Computed values

Calculations on Ca$_2$IrAlP$_2$ (Ibam, no. 72) with vdW-DF3-opt2 yield a unit cell volume (Z = 4) of 436.3 Å³.
With r2SCAN+rVV10, we obtain for PdInF$_6$ (C2/m, no. 12) a conventional cell volume (16 atoms) of 214.1 Å³.
Calculations on Ca$_2$Co$_2$GeN (Immm, no. 71) with DFT (PBEsol) yield a unit cell volume (Z = 2) of 199.7 Å³.
With PET-OMat-S (machine-learned potential), we obtain for WMoIrCo$_2$Cu$_3$ (Pm, no. 6) a unit-cell volume (Z = 1) of 103.2 Å³.
Calculations on Mg2SeSO8 (Amm2) with DFT (PBEsol) yield a volume of the conventional unit cell (24 atoms) of 280.3 Å³.
With MEAM (force field), we obtain for Co$_3$NiAl$_4$ (R3, no. 146) a cell volume V (hexagonal axes, Z = 3) of 293.9 Å³.
Calculations on VFe2C (Pna21) with r2SCAN+rVV10 (remark: doubtful) yield a cell volume of 159.2 Å³ and a number of formula units Z of 4.
With r2SCAN meta-GGA, we obtain for Hf$_2$Au (I4/mmm, no. 139) a unit-cell volume (Z = 2) of 121.8 Å³.
Calculations on Ta$_2$O$_5$ (Pmmn, no. 59) with SevenNet-0 (machine-learned potential) yield a cell volume V (Z = 2) of 198.2 Å³.
With MACE-MPA-0 (machine-learned potential), we obtain for ordered Sn$_{0.5}$Si$_{0.5}$O$_2$ (P2, no. 3) a conventional cell volume of 320.0 Å³ and a number of atoms in the cell of 18.
With r2SCAN+rVV10, we obtain for C$_3$H$_3$N$_3$S$_3$ (P-1, no. 2) a unit cell volume (24 atoms) of 318.0 Å³.
Calculations on Ti$_2$H$_3$ (Pn-3m, no. 224) with DFT (PBE) yield a unit-cell volume of 83.90 Å³ and a number of formula units Z of 2.